First-principles data

Task: estimate the r2SCAN meta-GGA result for cubic Ga$_4$Pd$_4$Ca$_3$ (space group I$\bar{4}$3m).
Answer: volume of the unit cell (22 atoms) 456.5 Å³

Task: estimate the MACE-MPA-0 (machine-learned potential) result for tetragonal Mg$_4$SnO$_5$ (space group I4/mmm).
Answer: volume of the conventional unit cell 232.8 Å³ and number of formula units Z 2